DFT results

[r2SCAN+rVV10] C10H10O5Pb [P-1, triclinic]: average volume per atom = 9.6 Å³ per atom